Calculated properties

With r2SCAN, we obtain for MgNbOsAl (space group No. 216) an energy above hull of 6 meV/atom, a cohesive energy of 5.34 eV/atom, a density of 8.95 g/cm³ and a formation energy with spin-orbit coupling of -0.371 eV/atom.

Calculations on Ni(H₂PO₄)₂·2H₂O (space group No. 14) with r²SCAN+U+rVV10 yield an energy above hull of 0.0 meV/atom and a density of 2.65 g/cm³.

With r²SCAN+rVV10, we obtain for PrOBr (space group No. 129) (remark: 4f levels left out) an energy above hull of 0.0 meV/atom and a density of 6.33 g/cm³.

Calculations on C₁₆H₁₄Cl₂CuN₄S₂ (space group No. 14) with r²SCAN+rVV10 yield an energy above hull of 266 meV/atom, a cohesive energy of 4.87 eV/atom and a density of 1.77 g/cm³.

With r²SCAN+rVV10, we obtain for TlPdBr₃ (space group No. 15) an energy above hull of 27 meV/atom, a cohesive energy of 2.85 eV/atom, a density of 6.10 g/cm³ and a formation energy with spin-orbit coupling of -0.563 eV/atom.

With r²SCAN+rVV10, we obtain for Cs₂MoO₂S₂ (space group No. 15) an energy above hull of 0.0 meV/atom, a cohesive energy of 4.54 eV/atom and a density of 3.95 g/cm³.

With r2SCAN, we obtain for B2 RbH an energy above hull of 36 meV/atom, a cohesive energy of 1.76 eV/atom and a density of 3.16 g/cm³. Experiment gives RbH (Fm-3m) a cohesive energy of 1.82 eV per atom. Experiment gives RbH (cubic, Fm-3m) a density of 2.6 g/cm³ (298 K).

With r²SCAN+rVV10, we obtain for K3La2BiTe6 (space group C2/m) an energy above hull of 8 meV/atom, a cohesive energy of 3.80 eV/atom, a density of 5.02 g/cm³ and a formation energy with spin-orbit coupling of -1.372 eV/atom.

With r²SCAN+rVV10, we obtain for Cs₂PaCl₆ (space group No. 225) an energy above hull of 11 meV/atom, a cohesive energy of 4.23 eV/atom, a density of 4.01 g/cm³ and a formation energy with spin-orbit coupling of -2.422 eV/atom.

Calculations on CdI₂ (space group No. 164) with r²SCAN+rVV10 yield an energy above hull of 0.0 meV/atom, a cohesive energy of 2.12 eV/atom, a density of 5.65 g/cm³ and a formation energy with spin-orbit coupling of -0.696 eV/atom. In experiments on CdI2 (CdI2 type, P-3m1), the formation enthalpy is -203 kJ/mol. In experiments on CdI2 (phase not stated), the cohesive energy is 126.4 kcal/mol (298 K). In experiments on CdI2 (α (C6), P-3m1), the density is 5.67 g/cm³.

Calculations on Ba₃Sr₄(BO₃)₃F₅ (space group No. 186) with r2SCAN yield an energy above hull of 0.0 meV/atom, a cohesive energy of 6.01 eV/atom and a density of 4.88 g/cm³. In the lab, it shows a density of 4.814 g/cm³ (calculated from X-ray cell, X-ray diffraction).

With r2SCAN, we obtain for Cs₂PmTbO₄ (space group No. 10) (remark: 4f levels left out) an energy above hull of 8 meV/atom and a density of 6.81 g/cm³.

With r2SCAN, we obtain for Cs₂K₃IrO₆ (space group No. 12) an energy above hull of 34 meV/atom, a cohesive energy of 3.63 eV/atom, a density of 4.77 g/cm³ and a formation energy with spin-orbit coupling of -1.303 eV/atom.

With r2SCAN, we obtain for CsF₅ (space group No. 194) an energy above hull of 59 meV/atom, a cohesive energy of 1.86 eV/atom and a density of 3.21 g/cm³.

Calculations on Cs₃Rb₂OsO₆ (space group No. 12) with r2SCAN yield an energy above hull of 6 meV/atom, a cohesive energy of 3.87 eV/atom, a density of 5.77 g/cm³ and a formation energy with spin-orbit coupling of -1.478 eV/atom.

With r2SCAN, we obtain for Pb₃ZrF₁₀ (space group No. 63) an energy above hull of 0.0 meV/atom, a cohesive energy of 4.76 eV/atom, a density of 7.42 g/cm³ and a formation energy with spin-orbit coupling of -3.035 eV/atom.

Calculations on Sn₄O(PO₄)₂ (space group No. 14) with r2SCAN yield an energy above hull of 15 meV/atom, a cohesive energy of 4.93 eV/atom, a density of 4.73 g/cm³ and a formation energy with spin-orbit coupling of -1.893 eV/atom.

With r2SCAN, we obtain for Mg₃Sn(CO₃)₄ (space group No. 155) an energy above hull of 59 meV/atom, a cohesive energy of 5.63 eV/atom, a density of 3.43 g/cm³ and a formation energy with spin-orbit coupling of -1.980 eV/atom.

Calculations on SrLaGaS₄ (space group No. 11) with r²SCAN+rVV10 yield an energy above hull of 44 meV/atom, a cohesive energy of 4.99 eV/atom and a density of 4.14 g/cm³.

Calculations on HfF₄ (space group No. 141) with r2SCAN yield an energy above hull of 49 meV/atom, a cohesive energy of 6.00 eV/atom, a density of 7.10 g/cm³ and a formation energy with spin-orbit coupling of -4.023 eV/atom. Experimentally, HfF4 (C2/c) has a cohesive energy of 5.97 eV per atom (heats of formation). Experimentally, HfF4 (monoclinic, C2/c) has a density of 7.1 g/cm³ (298 K) and a formation enthalpy of -461.4 kcal/mol (298 K).

Calculations on Cs2NaYBr6 (space group P21/c) with r²SCAN+rVV10 yield an energy above hull of 0.0 meV/atom, a cohesive energy of 3.70 eV/atom and a density of 4.04 g/cm³. Measurements on Cs2NaYBr6 (Fm-3m) find a density of 3.9 g/cm³ (Ce-doped).

With r2SCAN, we obtain for Sr₃EuN₂Cl₂ (space group No. 8) an energy above hull of 9 meV/atom, a cohesive energy of 4.17 eV/atom and a density of 4.73 g/cm³.

With r²SCAN+rVV10, we obtain for TlCuAsCl₆ (space group No. 5) an energy above hull of 67 meV/atom, a cohesive energy of 2.82 eV/atom, a density of 3.90 g/cm³ and a formation energy with spin-orbit coupling of -0.861 eV/atom.

With r²SCAN+rVV10, we obtain for C₁₁H₁₁N₃O₂S (space group No. 2) an energy above hull of 236 meV/atom, a cohesive energy of 4.91 eV/atom and a density of 1.54 g/cm³.

Calculations on La₃YFe₄O₁₂ (space group No. 6) with r²SCAN+U yield an energy above hull of 12 meV/atom and a density of 6.36 g/cm³.

Calculations on BaAu2SnSe4 (space group C2221) with r²SCAN+rVV10 yield an energy above hull of 0.0 meV/atom, a cohesive energy of 3.84 eV/atom, a density of 7.12 g/cm³ and a formation energy with spin-orbit coupling of -0.814 eV/atom.

Calculations on Sr8Sb5I (space group I-4) with r²SCAN+rVV10 yield an energy above hull of 0.0 meV/atom, a cohesive energy of 3.59 eV/atom, a density of 4.79 g/cm³ and a formation energy with spin-orbit coupling of -1.380 eV/atom.

Calculations on Rb2CuMgCl5 (space group Cmc21) with r²SCAN+rVV10 yield an energy above hull of 43 meV/atom, a cohesive energy of 3.47 eV/atom and a density of 3.09 g/cm³.

Calculations on AgMg₂GaS₄ (space group No. 121) with r2SCAN yield an energy above hull of 12 meV/atom, a cohesive energy of 3.76 eV/atom and a density of 3.33 g/cm³.

With r²SCAN+rVV10, we obtain for SrGdCuTe₃ (space group No. 63) an energy above hull of 0.0 meV/atom, a cohesive energy of 4.38 eV/atom, a density of 6.43 g/cm³ and a formation energy with spin-orbit coupling of -1.395 eV/atom.

With r²SCAN+U, we obtain for Ba₃Ce₂O₅Cl₂ (space group No. 139) an energy above hull of 57 meV/atom and a density of 5.25 g/cm³.

Calculations on Ba₂SrTeO₆ (space group No. 225) with r2SCAN yield an energy above hull of 8 meV/atom, a cohesive energy of 5.07 eV/atom, a density of 6.11 g/cm³ and a formation energy with spin-orbit coupling of -2.547 eV/atom.